Simulation summary

When NaCuMnTe2 [R3m] is calculated with r2SCAN, the magnetic moment is 0.00 μB per atom. When RuUSi [Pnma, no. 62] is calculated with r2SCAN, the calculated band gap is 0.00 eV. When TiCuLaSrO6 [F-43m, no. 216] is calculated with r2SCAN, the largest atomic moment is 1.01 μB, the magnetisation is 0.00 T and the lead of parallel spins over the best other order is -93.9 meV per magnetic atom. When NbTaAl2Ba4O12 [I4/mmm, no. 139] is calculated with PBE0@PBE, the calculated band gap is 3.28 eV. When K2CsP [Fm-3m, no. 225] is calculated with PET-MAD-S 1.6+D3(BJ) (machine-learned potential), the bulk modulus is 20 GPa. When Sr2YVO6 [P21/c] is calculated with r2SCAN, the density is 5.18 g/cm³, the energy above competing phases is 115 meV/atom and the cohesive energy is 6.13 eV/atom. We ran r2SCAN+rVV10 on PbO2H2 [Pmn2_1, no. 31] and found that its formation energy is -1.10 eV per atom. As measured, PbO2H2 (phase not stated) has a formation enthalpy of -514.5 kJ/mol (298.15 K). When Nb4TiSb2Te2 [C2/m, no. 12] is calculated with r2SCAN+rVV10, the formation energy is -0.45 eV per atom.